Within HSE06 hybrid DFT, CdPb2Se4Sn (R3m) is found to have a cell volume (hexagonal axes, 24 atoms) of 652.4 Å³.
Within r2SCAN meta-GGA, Co4MgTa (F-43m) is found to have a unit-cell volume of 305.5 Å³ and a number of atoms in the cell of 24.
Mg3Pd8Pt (R-3m) was studied in r2SCAN meta-GGA, where its unit cell volume (hexagonal axes, 36 atoms) equals 610.4 Å³.
AlLiPt2 (Fm-3m) was studied in r2SCAN meta-GGA, where its unit-cell volume (Z = 4) equals 212.3 Å³.
Within PET-OMAD-S (machine-learned potential), AgAlK4Sn2 (C2/m) is found to have a unit cell volume of 548.5 Å³, a number of formula units Z of 2 and a volume per atom of 34.28 Å³.
Ag3BiTe4 (C2/m) was studied in HSE06 hybrid DFT, where its cell volume equals 447.4 Å³, its number of formula units Z equals 2 and its volume per atom equals 27.96 Å³.
tetragonal O3SrTi was studied in r²SCAN+rVV10, where its volume of the conventional unit cell equals 236.6 Å³ and its number of formula units Z equals 4.
HfNiO3 (R-3) was studied in r²SCAN+U, where its volume of the unit cell (hexagonal axes, Z = 6) equals 339.3 Å³.
Within rev-vdW-DF2, H2SSeSr (P3m1) is found to have a unit cell volume (Z = 1) of 116.0 Å³.
B2MgRh2 (I4/mmm) was studied in r2SCAN meta-GGA, where its cell volume V equals 116.0 Å³ and its number of atoms in the cell equals 10.
Within HSE06 hybrid DFT, Cu2SSiTe3Zn (Cm) is found to have a volume of the conventional unit cell (16 atoms) of 392.3 Å³.
Al2NbO5 (Pnnm) was studied in r2SCAN meta-GGA, where its conventional cell volume equals 346.9 Å³, its number of formula units Z equals 4 and its volume per atom equals 10.84 Å³.
HfMg2O4 (C2/m) was studied in SevenNet-0 (machine-learned potential), where its volume of the unit cell equals 183.7 Å³, its number of atoms in the cell equals 14 and its volume per atom equals 13.12 Å³.
Within r2SCAN meta-GGA, NiPd5Te (P4/mmm) is found to have a cell volume V (7 atoms) of 115.1 Å³.
Within r2SCAN meta-GGA, O3PtSr (Cmcm) is found to have a volume of the conventional unit cell of 249.1 Å³ and a number of atoms in the cell of 20.
Within r2SCAN meta-GGA, CaF2-type CoSi2 is found to have a cell volume of 150.1 Å³ and a number of atoms in the cell of 12.
Within MACE-MPA-0 (machine-learned potential), AlGa2P3 (C222) is found to have a conventional cell volume (24 atoms) of 500.4 Å³ and a volume per atom of 20.85 Å³.
Within r2SCAN meta-GGA, BaO2Sr (P4/mmm) is found to have a cell volume of 78.77 Å³ and a number of formula units Z of 1.
ordered Sr0.5Ca0.5O (P-6m2) was studied in DFT (PBE), where its unit-cell volume equals 63.05 Å³ and its number of atoms in the cell equals 4.
Within r2SCAN meta-GGA, CSi7 (Pm) is found to have a unit-cell volume of 138.4 Å³ and a number of atoms in the cell of 8.
Ni5O3S5 (Cm) was studied in r2SCAN meta-GGA, where its unit cell volume (Z = 2) equals 342.2 Å³.
Au3Ba8O16RhSr2 (Pmm2) was studied in r2SCAN meta-GGA, where its volume of the conventional unit cell equals 511.8 Å³ and its number of formula units Z equals 1.
zinc-blende InSb (F-43m) was studied in PW91, where its cell volume V (Z = 4) equals 288.9 Å³ and its volume per atom equals 36.11 Å³.
Cu4NiTa (F-43m) was studied in HSE06 hybrid DFT, where its unit-cell volume equals 299.8 Å³ and its number of atoms in the cell equals 24.
Within r²SCAN+rVV10, Bi2O4Sr (C2/m) is found to have a unit-cell volume of 497.3 Å³, a number of atoms in the cell of 28 and a volume per atom of 17.76 Å³.
B1 BrLi was studied in RPBE, where its cell volume (Z = 4) equals 179.0 Å³.
PdSb2U (P4/nmm) was studied in r2SCAN meta-GGA, where its cell volume V equals 186.4 Å³ and its number of formula units Z equals 2.
Within r2SCAN meta-GGA, F6SrZr (Cmme) is found to have a unit cell volume (32 atoms) of 441.0 Å³.
BeOs3Si2Zr3 (P-62m) was studied in r2SCAN meta-GGA, where its conventional cell volume equals 136.9 Å³, its number of atoms in the cell equals 9 and its volume per atom equals 15.21 Å³.
Within rev-vdW-DF2, FeI3 (P63/mcm) is found to have a cell volume V (8 atoms) of 250.1 Å³ and a volume per atom of 31.26 Å³.
BaCoMnOSe2 (P21/m) was studied in r2SCAN meta-GGA, where its conventional cell volume (12 atoms) equals 277.6 Å³.
Within Stillinger-Weber (force field), zinc-blende CdS is found to have a volume of the unit cell of 198.7 Å³ and a number of atoms in the cell of 8.